formula	symmetry	theory	result
galena (lead sulfide)	Fm-3m	r²SCAN	unit cell volume 213.8 Å³; number of atoms in the cell 8; volume per atom 26.73 Å³
GaCr3TiSe8	R3m	r²SCAN	unit cell volume (hexagonal axes, Z = 3) 852.2 Å³
CaAuGe	P-62m	PET-OMAD-S (machine-learned potential)	unit cell volume 182.2 Å³; number of atoms in the cell 9
BaAlGe	P-6m2	GGA-PBEsol	unit cell volume 82.95 Å³; number of formula units Z 1
BaCaGe	Pnma	GGA-PBE	unit cell volume (Z = 4) 405.4 Å³; volume per atom 33.78 Å³
SiGa	I-4m2	DFT-LDA	unit cell volume 65.54 Å³; number of formula units Z 2; volume per atom 16.38 Å³
gold (Au)	-	optB88-vdW	unit cell volume (4 atoms) 71.95 Å³; volume per atom 17.99 Å³
ScAuZn	P-62m	r²SCAN	unit cell volume (9 atoms) 161.4 Å³
ZrFeCo	Imma	r²SCAN	unit cell volume 172.9 Å³; number of formula units Z 4; volume per atom 14.41 Å³
Ca3Fe2Re2O12	P1	r²SCAN+U	unit cell volume (19 atoms) 226.9 Å³; volume per atom 11.94 Å³
CaCu2SiTe4	I-42m	DFT-LDA	unit cell volume 453.7 Å³; number of atoms in the cell 16
Ga2AlSb3	P3m1	SevenNet-0 (machine-learned potential)	unit cell volume (6 atoms) 181.0 Å³; volume per atom 30.17 Å³